DFT results

r2SCAN+rVV10 gives CsGdCdTe₃ (cesium gadolinium cadmium telluride) [Cmcm, no. 63] (at 300 K) a median heat-carrier MFP of 15 nm, a median group velocity of heat-carrying phonons of 1.3 km/s and a median relaxation time τ of the heat carriers of 12 ps. r2SCAN gives Ca₂BiAlO₆ (calcium bismuth aluminum oxide) [P2₁/c, no. 14] (at 600 K) a median heat-carrier MFP of 13 nm, a median group velocity of heat-carrying phonons of 3.4 km/s and a median relaxation time τ of the heat carriers of 3.3 ps. r2SCAN predicts that Li₂EuGeS₄ [I4̄2m, no. 121] (at 300 K) has a median heat-carrier MFP of 19 nm, a median group velocity of heat-carrying phonons of 2.3 km/s and a median relaxation time τ of the heat carriers of 7.2 ps. r2SCAN+U predicts that CaCoP₂O₇ [P1̄, no. 2] (at 600 K) has a median heat-carrier MFP of 1.5 nm, a median group velocity of heat-carrying phonons of 2.7 km/s and a median relaxation time τ of the heat carriers of 0.58 ps. r2SCAN+U predicts that CoMnWO₆ (cobalt manganese tungsten oxide) [P3̄1c, no. 163] (at 300 K) has a median heat-carrier MFP of 59 nm, a median group velocity of heat-carrying phonons of 3.0 km/s and a median relaxation time τ of the heat carriers of 14 ps. r2SCAN+U predicts that CoMnCrO₄ (cobalt manganese chromium oxide) [P4₁22, no. 91] (at 600 K) has a median heat-carrier MFP of 50 nm, a median group velocity of heat-carrying phonons of 3.7 km/s and a median relaxation time τ of the heat carriers of 12 ps. r2SCAN+rVV10 gives VP2S6 [P1] (at 300 K) a median heat-carrier MFP of 55 nm, a median group velocity of heat-carrying phonons of 3.0 km/s and a median relaxation time τ of the heat carriers of 16 ps. r2SCAN+rVV10 gives Sr₃Te₂S [I4/mmm, no. 139] (at 300 K) a median heat-carrier MFP of 24 nm, a median group velocity of heat-carrying phonons of 2.0 km/s and a median relaxation time τ of the heat carriers of 10 ps. r2SCAN gives Li₂ZnGeO₄ (lithium zinc germanate) [Pc, no. 7] (at 300 K) a median heat-carrier MFP of 110 nm, a median group velocity of heat-carrying phonons of 3.1 km/s and a median relaxation time τ of the heat carriers of 29 ps. r2SCAN gives GaPSeS₃ [P1, no. 1] (at 300 K) a median heat-carrier MFP of 53 nm, a median group velocity of heat-carrying phonons of 2.3 km/s and a median relaxation time τ of the heat carriers of 22 ps. r2SCAN+U gives In₂CrF₆ (indium chromium fluoride) [P1̄, no. 2] (at 300 K) a median heat-carrier MFP of 7.0 nm, a median group velocity of heat-carrying phonons of 2.0 km/s and a median relaxation time τ of the heat carriers of 3.4 ps. r2SCAN predicts that KLi₆TaO₆ (potassium lithium tantalum oxide) [R3̄m, no. 166] (at 300 K) has a median heat-carrier MFP of 39 nm, a median group velocity of heat-carrying phonons of 3.2 km/s and a median relaxation time τ of the heat carriers of 13 ps. r2SCAN predicts that AgGaCr₄S₈ (silver gallium chromium sulfide) [F4̄3m, no. 216] (at 300 K) has a median heat-carrier MFP of 180 nm, a median group velocity of heat-carrying phonons of 2.8 km/s and a median relaxation time τ of the heat carriers of 64 ps. r2SCAN predicts that Er₂O₂(CN₂) [P3̄m1, no. 164] (at 300 K) has a median heat-carrier MFP of 28 nm, a median group velocity of heat-carrying phonons of 2.6 km/s and a median relaxation time τ of the heat carriers of 10 ps. r2SCAN+rVV10 gives In2AlAsSe3 [Cm] (at 600 K) a median heat-carrier MFP of 22 nm, a median group velocity of heat-carrying phonons of 1.7 km/s and a median relaxation time τ of the heat carriers of 13 ps. r2SCAN predicts that GaCr₄Se₈ (gallium chromium selenide) [F4̄3m, no. 216] (at 600 K) has a median heat-carrier MFP of 33 nm, a median group velocity of heat-carrying phonons of 2.1 km/s and a median relaxation time τ of the heat carriers of 15 ps. r2SCAN gives CdZnGe₂As₄ [I4̄, no. 82] (at 300 K) a median heat-carrier MFP of 230 nm, a median group velocity of heat-carrying phonons of 2.3 km/s and a median relaxation time τ of the heat carriers of 96 ps. r2SCAN gives AgZnAlF₆ (silver zinc aluminum fluoride) [P3̄1c, no. 163] (at 300 K) a median heat-carrier MFP of 6.3 nm, a median group velocity of heat-carrying phonons of 1.9 km/s and a median relaxation time τ of the heat carriers of 3.6 ps. r2SCAN+U gives 2H delafossite cuprous chromite (at 600 K) a median heat-carrier MFP of 44 nm, a median group velocity of heat-carrying phonons of 3.8 km/s and a median relaxation time τ of the heat carriers of 9.5 ps. r2SCAN predicts that Ca₅As₄P₄ [C2/m, no. 12] (at 600 K) has a median heat-carrier MFP of 7.5 nm, a median group velocity of heat-carrying phonons of 2.7 km/s and a median relaxation time τ of the heat carriers of 3.0 ps. r2SCAN gives PtSnSe (platinum tin selenide) [P2₁3, no. 198] (at 600 K) a median heat-carrier MFP of 62 nm, a median group velocity of heat-carrying phonons of 2.2 km/s and a median relaxation time τ of the heat carriers of 26 ps. r2SCAN+U+rVV10 predicts that lepidocrocite (ferric oxyhydroxide) [Cmc2₁, no. 36] (at 600 K) has a median heat-carrier MFP of 26 nm, a median group velocity of heat-carrying phonons of 3.7 km/s and a median relaxation time τ of the heat carriers of 5.7 ps. r2SCAN gives Ca2PtN2 [I4/mmm] (at 300 K) a median heat-carrier MFP of 59 nm, a median group velocity of heat-carrying phonons of 2.6 km/s and a median relaxation time τ of the heat carriers of 24 ps. r2SCAN gives dolomite-type barium titanium borate [R3̄, no. 148] (at 300 K) a median heat-carrier MFP of 2.1 nm, a median group velocity of heat-carrying phonons of 3.1 km/s and a median relaxation time τ of the heat carriers of 0.68 ps.